Calculated properties

- CaLa2MnO6 (R-3): HSE06 calculated smallest direct gap 4.27 eV
- Ni3Pt2Au (P4/mmm): r2SCAN + spin-orbit coupling spin magnetisation 0.48 T
- CoI2F2 (Cmmm): HSE06 max abs(m) in Co atomic spheres 2.80 μB, max abs(m) in I atomic spheres 0.27 μB, max abs(m) in F atomic spheres 0.19 μB
- NaNbN2 (R-3m): HSE06 calculated smallest direct gap 2.22 eV, bandgap calculated with spin–orbit coupling (SOC) 1.89 eV
- InSn2Sb (I-42d): MS2 net magnetic moment μ 0.0 Bohr magnetons per atom
- K2TlInCl6 (R3): r2SCAN + spin-orbit coupling r2SCAN band gap with spin-orbit coupling 3.33 eV
- YWN3 (P21/m), substitutional Nb on the W site (Nb_W), chemical potentials set by the host's decomposition products: r2SCAN with HSE06 band edges (remark: further charges may be stable) formation energy at the VBM for charge state 0 2.06 eV, formation energy at the VBM for charge state -1 2.61 eV
- CuPd(110)/LiYF4(101): r2SCAN+rVV10 equilibrium interface separation deq 2.03 Å
- LiNiF4 (P21/c): r2SCAN+U shifted to the HSE06 gap index of refraction at 589 nm for light polarized 33° from the c-axis 1.75, b-axis refractive index at 589 nm 1.80, n (λ = 589 nm, E at 10° to a) 1.85
- Nb3As (P42/n), (110) surface: r2SCAN surface energy 1.7 J/m2
- Ba2IrZnN (P4/mmm): SevenNet-l3i5 (machine-learned potential) lowest ω_opt(Γ) (< 0 if imaginary) 39.71 cm-1
- YRhSi (Pnma): r2SCAN shortest Rh–Si bond length 2.46 Å, shortest Y–Si bond length 2.96 Å
- Sc4NiCu2Ga (R-3m): r2SCAN avg. Bader vol. (Sc) 11.5 Å³, avg. Bader vol. (Ni) 23.1 Å³, avg. Bader vol. (Cu) 21.3 Å³, avg. Bader vol. (Ga) 24.6 Å³
- Al4Se3SCl4 (P3m1): rVV10 formation enthalpy -1.3 eV/atom
- SrAu2S4 (I41/a): r2SCAN electron Fröhlich coupling constant 0.713, electron polaron binding energy 14 meV, electron-polaron mass m_pol 1.2 m_0, dimensionless Fröhlich hole–phonon coupling constant 0.908, binding energy of the hole polaron 18 meV, polaron-renormalised hole mass 1.9 m_0
- ScWN3 (R3c), Sc-on-W antisite defect (Sc_W), chemical potentials set by the host's decomposition products: r2SCAN with HSE06 band edges formation energy at the VBM for charge state +3 -0.47 eV, formation energy at the VBM for charge state +2 1.08 eV, formation energy at the VBM for charge state +1 2.83 eV, formation energy at the VBM for charge state -3 6.79 eV
- Bi2Te3 (R-3m): HSE06 calculated band gap Eg with spin–orbit coupling (SOC) 0.27 eV; vs measured: Bi2Te3 (rhombohedral): band gap 0.15 eV (approximate)
- Cd3Zn3Se5Te (P3m1): evGW0@r2SCAN calculated Eg^dir 1.664 eV
- Ac2HfN2S2 (I4/mmm), uniaxial [001] strain of +1.5%: PBEsol conduction-band effective mass 0.41 m_0
- RuPdAl2 (Fm-3m): r2SCAN density of states at the Fermi level 0.36 per eV per atom
- Sb2Se (P4/nmm): SCAN+rVV10 DOS within ~0.2 eV of EF 0.440 states/eV per atom
- C16H16O5 (C2): r2SCAN+rVV10 electron occupation of the 2p subshell per carbon atom 2.7, occupied C 2p band center relative to the valence band maximum -4.90 eV, electron occupation of the 1s subshell per hydrogen atom 0.7, occupied H 1s band center relative to the valence band maximum -5.28 eV, electron occupation of the 2p subshell per oxygen atom 4.5, occupied O 2p band center relative to the valence band maximum -3.85 eV
- EuCr2As2 (I4/mmm): r2SCAN size of the Cr NMR quadrupolar coupling CQ 7.84 MHz, position of the highest-frequency peak in the chromium NQR spectrum 3.96 MHz, electric field gradient (EFG) Vzz at arsenic nuclei 8.36 ×10²¹ V/m², (Vxx − Vyy)/Vzz at the As site 0.28, size of the As NMR quadrupolar coupling CQ 62.8 MHz, position of the highest-frequency peak in the arsenic NQR spectrum 31.8 MHz
- LaAgOTe (P4/nmm), substitutional vanadium on the La site: r2SCAN with HSE06 band edges (remark: further charges may be stable) no-phonon line energy for electron trapping by the defect in charge state 0 1.49 eV, E_rel (e⁻ capture at q = 0) 0.88 eV, average vibrational quantum for electron capture by a centre of charge 0 41 meV, Huang–Rhys factor S (lower bound, electron capture, q = 0) 21.4, PL peak position for radiative electron capture by the 0 charge state 0.61 eV
- LaMnO3 (Pm-3m): PBEsol DOS within ~0.2 eV of EF 0.233 states/eV per atom, spin polarization around the Fermi energy -27.30 %, maximum local spin moment 2.823 μB; vs measured: LaMnO3 (Pnma): ordered moment 3.7 μB (for Mn)
- SiAsSe (Pnna), temp. 600 K: r2SCAN+rVV10 a-axis lattice thermal conductivity of a single 100 nm grain 2.8 W/(m·K), b-axis lattice thermal conductivity of a single 100 nm grain 2.9 W/(m·K), intragranular κ_lat along the c axis (grain size 100 nm) 0.37 W/(m·K)
- Sc3MgRu4 (R-3m): r2SCAN avg. Bader vol. (Sc) 9.9 Å³, avg. Bader vol. (Mg) 5.2 Å³, avg. Bader vol. (Ru) 23.2 Å³
- ScFeRu4Ga2 (P4/mmm): r2SCAN cell volume per atom 14 A^3/atom
- Co2(CO3)Cl2 (P21/m): r2SCAN+U+rVV10 largest local spin moment inside an integration sphere 2.58 μB, energy difference E_non-AM − EAM between the most stable non-altermagnetic and altermagnetic orders -7.0 meV per magnetic atom
- CsPbCu4Br7 (F-43m): r2SCAN+rVV10 D_calc 5.10 g/cc, energy relative to the most stable decomposition products 40 meV atom⁻¹, E_coh 3.12 eV/atom
- ordered Sn0.5Si0.5O2 (Cmmm), -4.5% biaxial strain parallel to (001), zero out-of-plane strain: LDA energy difference ΔE with respect to the unstrained lattice 78.13 meV atom⁻¹, average in-plane stress (tensile positive) -31.66 GPa
- In4Se3 (Pnnm): AM05 formation enthalpy -0.4 eV/atom